Computed values

N$_{4}$SnTiZn$_{2}$ (space group Pmn2$_{1}$) by r²SCAN+rVV10 => conventional cell volume (Z = 2) 201.8 Å³
Pd$_{2}$RbSb$_{2}$ (space group I4/mmm) by r²SCAN => unit cell volume 280.1 Å³, number of atoms in the cell 10
AuBi$_{2}$Cs$_{3}$K$_{2}$ (space group R$\bar{3}$m) by GGA-PBEsol => cell volume (hexagonal axes) 999.5 Å³, number of formula units Z 3, volume per atom 41.64 Å³
NbPt (space group Pm$\bar{3}$m) by r²SCAN => unit-cell volume (2 atoms) 33.80 Å³
OsP$_{2}$ (space group Immm) by PET-OMAD-S (machine-learned potential) (remark: doubtful) => unit cell volume (6 atoms) 89.36 Å³, volume per atom 14.89 Å³
Hg7Se6Te (space group R3m) by SevenNet-l3i5 (machine-learned potential) => unit cell volume (hexagonal axes) 1334 Å³, number of formula units Z 3, volume per atom 31.75 Å³
CdHg2Se3 (space group Cc) by MACE-MPA-0+D3(BJ) (machine-learned potential) => cell volume 707.0 Å³, number of formula units Z 4
Ge$_{3}$MoSiTi (space group C2) by r²SCAN+SOC => cell volume V 180.4 Å³, number of formula units Z 2, volume per atom 15.04 Å³
Pt9GaSn2 (space group P-3m1) by GGA-PBEsol => volume of the conventional unit cell 187.5 Å³, number of formula units Z 1, volume per atom 15.63 Å³
Bi$_{2}$In$_{2}$Se$_{5}$ (space group P3m1) by r²SCAN+rVV10 => unit-cell volume 264.1 Å³, number of atoms in the cell 9, volume per atom 29.34 Å³
CoSi (space group R-3m) by GAM => unit-cell volume (hexagonal axes) 140.5 Å³, number of atoms in the cell 12
As$_{2}$KMn$_{2}$ (space group I4/mmm) by r²SCAN => volume of the unit cell (Z = 2) 226.9 Å³, volume per atom 22.69 Å³
PbCdTe2 (space group P4/mmm) by PET-OMAD-S (machine-learned potential) => volume of the unit cell (4 atoms) 121.3 Å³
O$_{6}$SnSr$_{2}$Ta (space group C2/m) by SevenNet-l3i5 (machine-learned potential) => volume of the conventional unit cell (Z = 2) 287.2 Å³
A15 Mo3Pt (space group Pm-3n) by r²SCAN => unit cell volume 124.2 Å³, number of atoms in the cell 8
Bi$_{5}$La$_{3}$Nb (space group P6$_{3}$/mcm) by GGA-PBEsol => cell volume 514.8 Å³, number of atoms in the cell 18